Computed values

| crystal | space group | method | remark | result |
|---|---|---|---|---|
| Cu₃₁DyO₄₈ | R3 | HSE06 | - | volume of the unit cell (hexagonal axes, 240 atoms) 2273 Å³; volume per atom 9.470 Å³ |
| tetragonal KNa(BH$_4$)$_2$ | P$\bar{4}$m2 | r2SCAN+rVV10 | - | cell volume 140.2 Å³; number of formula units Z 1; volume per atom 11.68 Å³ |
| tetragonal Rh$_4$Fe | I4/m | PBEsol | not the ground state | volume of the unit cell (10 atoms) 131.6 Å³; volume per atom 13.16 Å³ |
| monoclinic ZrTe$_4$ | P2$_1$/m | optB86b-vdW | - | conventional cell volume 328.9 Å³; number of atoms in the cell 10 |
| TaP | I41md | r2SCAN | - | conventional cell volume (8 atoms) 126.1 Å³; volume per atom 15.76 Å³ |
| rhombohedral Sr$_3$RhO$_6$ | R$\bar{3}$ | r2SCAN | - | conventional cell volume (hexagonal axes) 948.6 Å³; number of formula units Z 6 |
| cubic RuRhP | F$\bar{4}$3m | HSE12 | - | cell volume V (12 atoms) 163.0 Å³; volume per atom 13.59 Å³ |
| AlCl₆Fr₃ | P2₁/c | r2SCAN+rVV10 | - | conventional cell volume (Z = 2) 686.2 Å³ |
| monoclinic ZrNbSnSb | P2$_1$ | r2SCAN | - | unit cell volume (Z = 2) 171.8 Å³ |
| tetragonal ordered Hg$_{0.5}$Zn$_{0.5}$C$_2$N$_2$S$_2$ | I$\bar{4}$ | r2SCAN | - | unit-cell volume (28 atoms) 569.2 Å³ |
| hexagonal cadmium telluride | P6$_4$22 | PBE | - | volume of the conventional unit cell (6 atoms) 193.6 Å³ |
| tetragonal BaZrP$_2$ | I4/mcm | r2SCAN | - | unit-cell volume 438.6 Å³; number of atoms in the cell 16; volume per atom 27.41 Å³ |
| α-germanium telluride | - | MACE-MPA-0 (machine-learned potential) | - | cell volume (hexagonal axes, 6 atoms) 171.5 Å³ |
| orthorhombic ordered Si$_{0.5}$Ge$_{0.5}$O$_2$ | Cmmm | PBEsol | - | cell volume V (12 atoms) 105.1 Å³; volume per atom 8.756 Å³ |
| rhombohedral Ca$_2$Pd$_3$Cu | R$\bar{3}$m | r2SCAN | - | conventional cell volume (hexagonal axes, Z = 3) 327.6 Å³ |
| triclinic MnS$_5$F | P1 | r2SCAN+rVV10 | doubtful: this method may have relaxed the cell to another structure than the given one | unit cell volume 143.3 Å³; number of formula units Z 1 |